Calculated properties

Within DFT (r2SCAN), the Sc6SbSe4 (10-1) surface in C2/m, No. 12 is found to have a vacuum work function of 3.12 eV.
the Rh2WO6 (100) surface in P4_2/mnm, No. 136 (terminated by 3 O, with Rh2W beneath) was studied in DFT (r2SCAN), where its vacuum work function equals 6.00 eV.